DFT results

When BaZn2Sb2 in #164 is calculated with r2SCAN+D3(BJ)-ATM, the conventional cell volume (5 atoms) is 143.1 Å³.

We ran r2SCAN+D4 on α-V2O5 and found that its unit cell volume is 174.6 Å³ and its number of formula units Z is 2.

We ran LDA on RbMg4P2As in #123 and found that its unit cell volume (8 atoms) is 191.8 Å³ and its volume per atom is 23.98 Å³.

We ran PET-MAD-S 1.6 (machine-learned potential) on Pb3CdTe4 in #123 and found that its unit cell volume is 267.7 Å³, its number of atoms in the cell is 8 and its volume per atom is 33.47 Å³.

When Be6CdH12 in R-3 is calculated with r2SCAN+rVV10, the unit-cell volume (hexagonal axes, 57 atoms) is 554.6 Å³ and the volume per atom is 9.730 Å³.

We ran PBEsol on Cd4As2Br3 in #205 and found that its cell volume (72 atoms) is 2010 Å³.

When FeNi4Zn3 in #123 is calculated with r2SCAN-L, the unit cell volume is 93.57 Å³ and the number of atoms in the cell is 8.

We ran r2SCAN+rVV10 on VIrGa in I4mm and found that its volume of the unit cell is 81.80 Å³ and its number of atoms in the cell is 6.

We ran LDA on TiSnS2Se2 in C2/m and found that its unit cell volume is 257.0 Å³, its number of formula units Z is 2 and its volume per atom is 21.42 Å³.

When ordered Cd0.25Hg0.75Se in #121 is calculated with r2SCAN, the unit cell volume is 472.6 Å³ and the number of atoms in the cell is 16.

We ran AM05 on Sc2NiBi in #38 and found that its cell volume V is 164.2 Å³ and its number of formula units Z is 2.

When Cd5OSe4 in #119 is calculated with r2SCAN, the cell volume (20 atoms) is 514.9 Å³ and the volume per atom is 25.74 Å³.

We ran SevenNet-l3i5 (machine-learned potential) on SnZnO2 in R-3m and found that its unit cell volume (hexagonal axes) is 311.0 Å³ and its number of atoms in the cell is 24.

When PtZnAl4 in #141 is calculated with r2SCAN, the unit cell volume is 411.8 Å³ and the number of formula units Z is 4.

When CrRh12Pt3 in #123 is calculated with r2SCAN, the unit cell volume (Z = 1) is 223.5 Å³.

We ran SevenNet-l3i5 (machine-learned potential) on ordered Cd0.5Hg0.5O in #123 and found that its volume of the unit cell is 57.44 Å³ and its number of atoms in the cell is 4.

We ran r2SCAN on Mg4ZnCd3Al4 in #215 and found that its cell volume is 258.7 Å³, its number of formula units Z is 1 and its volume per atom is 21.56 Å³.

We ran r2SCAN+D3(BJ) on C10H8As3O6Ta in C2 and found that its unit cell volume is 749.1 Å³ and its number of atoms in the cell is 56.

We ran PBEsol on ordered Sn0.4375Ge0.125Si0.4375 in #156 and found that its unit cell volume (16 atoms) is 419.1 Å³ and its volume per atom is 26.20 Å³.

When SrCd2 in #194 is calculated with r2SCAN, the unit-cell volume is 329.3 Å³ and the number of formula units Z is 4.

When filled skutterudite LaRu4As12 in Im-3 is calculated with r2SCAN, the unit-cell volume (Z = 2) is 624.2 Å³.

When HfNbC2 in P-6m2 is calculated with rMS-RPBEl, the unit cell volume is 55.54 Å³, the number of atoms in the cell is 4 and the volume per atom is 13.88 Å³.

When Nb5Ga13 in Cmmm is calculated with r2SCAN, the cell volume V is 572.0 Å³, the number of formula units Z is 2 and the volume per atom is 15.89 Å³.

We ran PET-OMat-S (machine-learned potential) on hcp Pt and found that its unit cell volume is 31.46 Å³, its number of atoms in the cell is 2 and its volume per atom is 15.73 Å³.